formula & symmetry & theory & remark & formation energy [eV per atom] \\
\hline
Ca$_3$SnF$_2$ & Cmcm & AM05 & doubtful: it includes the strain energy of another functional's geometry & -2.31 \\
Tl$_2$MgCl$_3$F & Immm & r2SCAN+rVV10 & - & -1.97 \\